First-principles data

Crystal  Space group  Method  Result
ordered ZnS0.5Se0.5  Cm  r2SCAN  conventional cell volume (16 atoms) 338.1 Å³
Na2PdC2  P-3m1  PBEsol  unit cell volume 89.56 Å³; number of formula units Z 1
CaMg3Se4  P-3m1  r2SCAN  unit-cell volume 174.6 Å³; number of formula units Z 1; volume per atom 21.83 Å³
TaGa3  I4/mmm  optB88-vdW  unit cell volume (Z = 2) 130.2 Å³
Ba2Cu2Te2Se  C2/m  PBEsol  conventional cell volume (Z = 2) 445.0 Å³
NaAuTe2O8  C2/m  r2SCAN  cell volume V (24 atoms) 337.7 Å³
SrAl2  P6/mmm  PET-OMat-S (machine-learned potential)  cell volume V (3 atoms) 81.53 Å³
ZnSbO2Cl  P21/m  r²SCAN+rVV10  volume of the conventional unit cell (10 atoms) 161.3 Å³
Zr3C2  Immm  PET-OMat-S (machine-learned potential)  unit cell volume 157.0 Å³; number of formula units Z 2
HfNiSi2  Pmn21  PBE  cell volume 113.8 Å³; number of atoms in the cell 8
LiZrSe2  P-3m1  r2SCAN  unit cell volume (Z = 1) 80.89 Å³
HgPbSn2Te4  P2/m  PET-OMAD-S (machine-learned potential)  unit cell volume 244.6 Å³; number of atoms in the cell 8; volume per atom 30.58 Å³
MgSiO3  C2/m  r2SCAN  cell volume 198.7 Å³; number of formula units Z 4
HfV11O18  P1  r2SCAN  unit cell volume 306.3 Å³; number of atoms in the cell 30; volume per atom 10.21 Å³
Sr2Pd3Ge  R-3m  r2SCAN  volume of the unit cell (hexagonal axes, Z = 3) 366.3 Å³
LaRhSn3  I4mm  PET-OMAD-S (machine-learned potential)  unit cell volume (Z = 2) 243.2 Å³; volume per atom 24.32 Å³